Simulation summary

Crystal & Symmetry & System & Theory & Remark & Result \\
\hline
FeMnZr & Amm2 & - & DFT (r2SCAN) & - & average Bader volume per Zr atom 15.3 Å3; average Bader volume per Mn atom 15.8 Å3; average Bader volume per Fe atom 15.9 Å3 \\
C4H6N2S2Sn & Pmmn & at 2 GPa & HSE06+D3 & doubtful & direction-averaged hole mass mh (harmonic mean) 2.908 mₑ \\
Al2CaSi2 & P-3m1 & (0001) facet & DFT (r2SCAN) & - & E_vac − EF 4.36 eV \\
LaBaGe2 & Cmcm & - & DFT (r2SCAN) & metallic, and in good metals electrons carry most of the heat & Pugh's ductility index (B/G) 1.34; longitudinal acoustic velocity 3.87 km/s; sound velocity vT (shear mode) 2.37 km/s; mean sound speed 2.62 km/s; Debye temperature 249 K; amorphous limit of the lattice thermal conductivity 0.49 W/mK \\
SnAgSbS4 & Imma & - & r²SCAN+SOC & The undoped crystal's own electrons and holes change the coefficient by 10 μV/K or more up to 10²⁰ per cm³ at 300 K, up to 10²⁰ at 600 K and up to 10²¹ at 900 K, and the second set's often at heavier doping and lower temperature too. Those values, of which some even have their sign reversed, hang on the gap, and on giving electrons and holes the same relaxation time. r2SCAN usually makes a gap too narrow. HSE06 gives these bands a gap of 0.43 eV & σ/τ at zero doping and T = 300 K 0.83 ×10¹⁸ per Ω m s; σ/τ at zero doping and T = 600 K 3.6 ×10¹⁸ per Ω m s; σ/τ at zero doping and T = 900 K 7.7 ×10¹⁸ per Ω m s \\
Al2Ga4O9 & P-3c1 & - & DFT (r2SCAN) & - & Ga RMS displacement per axis at 0 K 0.035 angstrom; Al RMS displacement per axis at 0 K 0.042 angstrom; O RMS displacement per axis at 0 K 0.049 angstrom \\
MoGd2O6 & C2/c & - & r²SCAN, with HSE06's ε∞ & - & static relative permittivity 17.9 \\
Al4SnO7 & Pmn21 & Al on Sn's site, in the growth that favours it most & r²SCAN with HSE06 band edges & - & formation energy in the +1 charge state with the Fermi level at the valence band maximum 0.31 eV; formation energy in the 0 charge state with the Fermi level at the valence band maximum 3.26 eV; formation energy in the -1 charge state with the Fermi level at the valence band maximum 7.64 eV \\
RbK4AgAs2 & R-3m & - & AM05 & - & calculated energy gap 0.60 eV \\
Ni3Sc4 & C2/m & - & DFT (r2SCAN) & - & mean imaginary dielectric constant ε₂ due to interband transitions at wavelengths of 800 to 2500 nm 33 \\
CuPd3Ni2 & P4/mmm & - & DFT (r2SCAN) & - & E_form -0.01 eV/atom \\
Cs2AgCl7 & I4/mmm & (010) surface, 11.3 Å film & PBEsol+D3(BJ) & - & CBM depth below vacuum 6.00 eV \\